r2SCAN+rVV10 predicts that Zr2SSeTe2 [P3m1] has a unit cell volume (6 atoms) of 166.0 Å³.
r2SCAN+rVV10 predicts that HgCd2BeTe4 [Pmm2] has a unit cell volume of 249.0 Å³, a number of formula units Z of 1 and a volume per atom of 31.13 Å³.
PBEsol predicts that SiSn [Cm] has a unit cell volume of 319.1 Å³ and a number of formula units Z of 6.
r2SCAN+rVV10 predicts that RuNbSe₄ [C2/m] has a unit-cell volume of 518.6 Å³ and a number of atoms in the cell of 24.
PET-OMAD-S (machine-learned potential) predicts that Pt₂LaSi [R3̄m] has a unit-cell volume (hexagonal axes) of 239.6 Å³ and a number of formula units Z of 3.
r2SCAN+rVV10 gives Tl₄SeIF [P2₁/m] a volume of the conventional unit cell (14 atoms) of 425.2 Å³.
rigid-ion Morse (force field) predicts that SnTiCaSrO₆ [Pmmm] has a unit cell volume (10 atoms) of 124.5 Å³.
r2SCANh predicts that FeBa₁₆Ge₁₅Si₁₆ [R3] has a unit-cell volume (hexagonal axes, 144 atoms) of 3830 Å³ and a volume per atom of 26.60 Å³.
r2SCAN+D3(BJ) gives C8H4N2S2 [P21/c] a volume of the unit cell (32 atoms) of 367.8 Å³ and a volume per atom of 11.49 Å³.
MACE-MPA-0 (machine-learned potential) gives Pt₄Ni₄Ru₄TiTa₃ [Immm] a cell volume (Z = 2) of 456.1 Å³.
r2SCAN gives PdF4 [I-4] a conventional cell volume of 564.8 Å³ and a number of atoms in the cell of 40.
PBEsol gives CdZn4SeS3Te [C2] a volume of the conventional unit cell of 899.5 Å³ and a number of formula units Z of 4.
r2SCAN predicts that Ni4SnSi3 [Cmm2] has a unit cell volume of 203.2 Å³ and a number of formula units Z of 2.
SevenNet-0 (machine-learned potential) predicts that silicon dioxide [Pna2₁] has a volume of the unit cell (Z = 4) of 187.1 Å³.
PBEsol gives palladium iodate [Pbca] a volume of the conventional unit cell of 517.7 Å³, a number of formula units Z of 4 and a volume per atom of 14.38 Å³.
r2SCAN predicts that Al₂Ga₄N₄SbP [Cm] has a conventional cell volume of 351.2 Å³, a number of formula units Z of 2 and a volume per atom of 14.63 Å³.
r2SCAN+U gives silver orthovanadate [P4̄3n] a unit cell volume of 227.4 Å³ and a number of formula units Z of 2.
r2SCAN predicts that Ni₃MoTi₄ [Cmmm] has a unit cell volume (16 atoms) of 223.0 Å³.
r2SCAN predicts that B8 magnesium telluride has a volume of the unit cell (Z = 2) of 105.0 Å³.
HSE06 gives In₇Te₁₀ [R32] a volume of the unit cell (hexagonal axes) of 3905 Å³ and a number of formula units Z of 6.
mBEEF predicts that Rb2TlBr3 [Immm] has a cell volume V of 496.3 Å³ and a number of atoms in the cell of 12.
MACE-MPA-0 (machine-learned potential) predicts that Cr₃Hf₂Si [P6₃/mmc] has a unit-cell volume (Z = 2) of 178.4 Å³.
r2SCAN predicts that WTiZrSnS8 [P-1] has a conventional cell volume (12 atoms) of 266.1 Å³.
PET-OMAD-S+D3(BJ) (machine-learned potential) gives BaCa2PAs [P4mm] a unit cell volume (5 atoms) of 168.6 Å³.